Calculated properties

## Mo3C2Si [P63/mmc]
SevenNet-l3i5 (machine-learned potential) results
unit cell volume: 145.3 Å³
number of atoms in the cell: 12

## La8Se11S [Pm, no. 6]
r2SCAN meta-GGA results
unit cell volume: 562.9 Å³
number of formula units Z: 1
volume per atom: 28.14 Å³

## Li2InAlSe2S2 [C2, no. 5]
HSE06 hybrid DFT results
unit cell volume: 362.4 Å³
number of atoms in the cell: 16

## Zn2MoO4(TeO3) [P21, no. 4]
HSE06 hybrid DFT results
unit cell volume: 320.8 Å³
number of atoms in the cell: 22
volume per atom: 14.58 Å³

## IrPb [P63/mmc]
DFT (PBEsol) results
unit cell volume: 82.84 Å³
number of formula units Z: 2

## Ti4AlC2P [P-6m2, no. 187]
DFT (PBEsol) results
unit cell volume: 103.7 Å³
number of formula units Z: 1

## LaMnSi [P4/nmm, no. 129]
r2SCAN meta-GGA results
unit cell volume: 133.1 Å³
number of atoms in the cell: 6
volume per atom: 22.18 Å³

## GaAlNAs [P3m1, no. 156]
SevenNet-l3i5 (machine-learned potential) results
unit cell volume (8 atoms): 132.6 Å³
volume per atom: 16.57 Å³

## YIr2Zn3 [P6/mmm, no. 191]
PET-OMAD-S (machine-learned potential) results
unit cell volume (6 atoms): 98.01 Å³

## Al3In [Pm-3m]
DFT (PBE) results
unit cell volume: 77.09 Å³
number of formula units Z: 1

## Ag4As2O5 [Pnna, no. 52]
HSE06 hybrid DFT results
unit cell volume: 770.4 Å³
number of formula units Z: 4
volume per atom: 17.51 Å³

## NaInTe2 [R-3m, no. 166]
DFT (PBE) results
unit cell volume (hexagonal axes, Z = 3): 374.0 Å³

## A15 V3Ga [Pm-3n]
DFT (PBEsol) results
unit cell volume (Z = 2): 106.5 Å³

## SnAsTe [P-3m1, no. 164]
vdW-DF3-opt2 results
unit cell volume (6 atoms): 171.7 Å³

## Fe13Co2 [C2/m]
r2SCAN meta-GGA results
unit cell volume: 347.4 Å³
number of formula units Z: 2
volume per atom: 11.58 Å³

## Cs2PtTeSe [Imm2, no. 44]
r²SCAN+rVV10 results
unit cell volume (10 atoms): 345.2 Å³
volume per atom: 34.52 Å³

## CuZr2N [R-3m, no. 166]
DFT-LDA results
unit cell volume (hexagonal axes, 12 atoms): 176.0 Å³

## LiTaO3 [Amm2, no. 38]
SevenNet-l3i5 (machine-learned potential) results
unit cell volume (10 atoms): 125.8 Å³
volume per atom: 12.58 Å³

## NaSrFeIrO6 [R3]
r²SCAN+U results
unit cell volume (hexagonal axes): 390.0 Å³
number of atoms in the cell: 30
volume per atom: 13.00 Å³

## LaZn [Pm-3m]
rSCAN results
unit cell volume: 52.80 Å³
number of atoms in the cell: 2

## BiVO4 [Cmmm, no. 65]
DFT (PBE) results
unit cell volume (12 atoms): 157.6 Å³

## CaTl2SiSe4 [I-42m, no. 121]
BEEF-vdW results
unit cell volume (16 atoms): 478.1 Å³

## NbV2Si [P42/mmc, no. 131]
r2SCAN meta-GGA results
unit cell volume: 113.4 Å³
number of atoms in the cell: 8
volume per atom: 14.18 Å³

## K5As2O4(N3)3 [Cm, no. 8]
DFT-LDA results
unit cell volume: 650.0 Å³
number of formula units Z: 2

## SnPbTe2 [R-3m, no. 166]
DFT (PBEsol) results
unit cell volume (hexagonal axes): 387.3 Å³
number of formula units Z: 3

## ZnHgGe2P3As [P1, no. 1]
PET-OMat-S (machine-learned potential) results
unit cell volume (8 atoms): 180.4 Å³

## LaYCuZn [F-43m, no. 216]
SOGGA results
unit cell volume: 360.1 Å³
number of atoms in the cell: 16

## Na2MgFeO4 [P2/c, no. 13]
r²SCAN+U results
unit cell volume: 166.4 Å³
number of formula units Z: 2
volume per atom: 10.40 Å³

## Nb2Co3NiSi4 [C222, no. 21]
rMS-RPBEl results
unit cell volume (20 atoms): 253.2 Å³

## Fe9Co6B2 [I41/amd]
r2SCAN meta-GGA results
unit cell volume (Z = 4): 728.3 Å³

## FeTeBr [R3m]
r²SCAN+rVV10 results
remark: not the ground state; doubtful: it relaxed to a cell whose proportions differ from the given one's by over 8%
unit cell volume (hexagonal axes, 9 atoms): 230.0 Å³

## Sc4InN5 [I4/m, no. 87]
DFT (PBEsol) results
unit cell volume: 228.6 Å³
number of formula units Z: 2